C12H18MoN4O4 (space group Cc, No. 9) was studied in r2SCAN+rVV10, where its hull distance equals 192 meV/atom, its cohesive energy (E_coh) equals 4.70 eV/atom and its mass per unit volume equals 1.72 g/cm³.

Within r2SCAN+U, MnNbVO6 (space group Pca2_1, No. 29) is found to have a hull distance of 11 meV/atom and a mass per unit volume of 4.93 g/cm³.